Formula & Symmetry & System & Theory & Surface energy [J/m²] \\
\hline
rhombohedral NaInS2(21-34) surface & R-3m, no. 166 & - & r2SCAN meta-GGA & 0.49 \\
tetragonal SrAg9Al2(312) surface & I4_1/amd, no. 141 & - & r2SCAN meta-GGA & 0.95 \\
tetragonal LuFe2Si2(103) surface & I4/mmm, no. 139 & - & r2SCAN meta-GGA & 1.71 \\
triclinic RbCON4H(001) surface & P-1, no. 2 & O termination above C & r2SCAN meta-GGA & 0.10 \\